Calculated properties

AlAu2Pd in P4/mmm was studied in r2SCAN meta-GGA, where its imaginary part of the interband dielectric function at 0.5 eV equals 26, its imaginary part of the interband dielectric function at 0.75 eV equals 13, its imaginary part of the interband dielectric function at 1 eV equals 18, its imaginary part of the interband dielectric function at 1.25 eV equals 21, its imaginary part of the interband dielectric function at 1.5 eV equals 16 and its imaginary part of the interband dielectric function at 2 eV equals 13.
Within r2SCAN meta-GGA, PRu2SiY in I4mm is found to have an imaginary part of the interband dielectric function at 3 eV of 10 and an imaginary part of the interband dielectric function at 5 eV of 9.1.